Calculated properties

Task: estimate the r²SCAN+rVV10 result for rhombohedral PrH2I (R-3m).
Answer: mn* parallel to the (001) plane 0.80 mₑ and me* along c 1.3 mₑ